Calculated properties

Formula; Symmetry; Method; Result
ScRh₂Sn₂; Pmmn; r²SCAN; resistivity times mean free path along worst axis 45.8 ×10⁻¹⁶ Ω m²
CoInTaS₃; P2₁/m; r²SCAN; "resistivity times mean free path along worst axis 250 ×10⁻¹⁶ Ω m²; spin polarisation of current 7 %"
Y₅PtCu₄; P4/mmm; r²SCAN; resistivity times mean free path along worst axis 18.6 ×10⁻¹⁶ Ω m²
SrLaNi₈B₂; P6/mmm; r²SCAN; resistivity times mean free path along worst axis 42.8 ×10⁻¹⁶ Ω m²